Calculated properties

crystal, symmetry, system, functional, remark, result
Co2Ni2PdPt5, P2/m, "uniaxial strain ∥ [100]: +2%, transverse dimensions constant", PBEsol+DMFT, -, largest persistent d-electron local moment in the paramagnet 1.523 μ_B; max. d-shell μ_inst 1.902 μ_B; quasiparticle mass renormalization 2.605
AuFeO3, C2/m, -, r2SCAN+U, -, shear modulus of elasticity 35.1 GPa; modulus of elasticity 96.7 GPa; Poisson ratio (ν) 0.38; mass density 8.03 g/cm^3; bulk modulus (K) 102 GPa; universal anisotropy index (5G_V/G_R + K_V/K_R − 6) 11
glassy S0.4Te0.29Se0.16Ge0.15, -, -, r2SCAN+rVV10, a learned potential made the glass, mean Born effective charge of germanium 2.78 e; mean Born effective charge of sulfur -1.28 e; mean Born effective charge of selenium -0.77 e; mean Born effective charge of tellurium 0.80 e
vaterite lutetium borate, C2/c, -, r2SCAN0, -, theoretical electronic band gap 8.5 eV
orthorhombic barium fluoride, -, "strontium on the barium site (Sr_Ba), at the defect's most favorable μ limit", r2SCAN with HSE06 band edges, further charges may be stable, E_form at the VBM (q = +1) -1.60 eV; E_form at the VBM (q = 0) 0.18 eV
"MgO(100)/Cs2O(0001) interface, coincidence cell 2", -, -, r2SCAN+rVV10 with HSE06 band edges, -, valence band lineup (MgO measured from Cs2O) -3.75 eV; conduction band lineup (MgO measured from Cs2O) 0.673 eV
MoTi2Zn, P4/mmm, -, r2SCAN+rVV10, -, shear modulus of elasticity 39 GPa; modulus of elasticity 108 GPa
Mo3Nb2Ta(0 0 1), P4/mmm, "Nb-terminated, with Mo and Nb beneath", r2SCAN meta-GGA, -, workfunction 3.8 eV
Ag3Ca2O6Ru, C2/m, -, r2SCAN meta-GGA, -, maximum phonon wavenumber 677 cm-1; phonon band center 300 cm-1; Debye temp. (from avg. phonon frequency) 575 K; maximum phonon gap 9 cm-1; E_ZPE 55.7 meV per atom; c_v at 298 K 0.405 kJ/(kg K)
Ba2MgSb2, Cmc2_1, -, PET-MAD-S 1.6 (machine-learned potential), -, frequency of the lowest Γ-point optical mode (negative values denote imaginary frequencies) 50.80 cm-1; orientation-averaged phonon thermal conductivity at 300 K 1.371 W m-1 K-1; Tr(κ_L)/3 at 300 K with zero isotopic mass variance 1.380 W m-1 K-1
film of Pt(100) on MgTe2O5(110), -, -, r2SCAN+rVV10 with HSE06 band edges, this method failed a lab check: a barrier's change between two metals on one substrate, φ_Bn 2.64 eV; φ_Bp 0.627 eV
CaCuFS, P4/nmm, oxygen on the fluorine site (O_F), HSE06 hybrid DFT, -, charge-state transition level (-1/0) referenced to the VBM 0.11 eV; charge-state transition level (-1/0) under the CBM 2.79 eV
half-Heusler TaCoSn, F-43m, -, r2SCAN meta-GGA, -, vibrational frequency with the highest IR intensity 261 cm-1; maximum IR mode intensity 1830 km/mol; sum of infrared (IR) band intensities 1976 km/mol; maximum polar LO phonon wavenumber 316 cm-1
IrNiRuTa, Pmmm, "neutral nickel vacancy (V_Ni), Ni-rich chemical potentials", r2SCAN meta-GGA, -, unrelaxed defect formation energy 2.99 eV
InSb(100) on a monoclinic ZrO2(11-1) substrate, -, -, r2SCAN+rVV10, -, work of separation W_sep 0.516 J m⁻²; shortest distance across the interface 2.25 Å; dipole potential step across the interface 0.537 eV
CLi2NaNiO7P, P2_1, -, r2SCAN+U, -, electron occupation of the 3d subshell per nickel atom 8.2; VBM-referenced center of mass of the occupied Ni 3d partial DOS -2.29 eV; electron occupation of the 2p subshell per carbon atom 1.4; VBM-referenced center of mass of the occupied C 2p partial DOS -6.08 eV; electron occupation of the 3p subshell per phosphorus atom 1.1; VBM-referenced center of mass of the occupied P 3p partial DOS -5.33 eV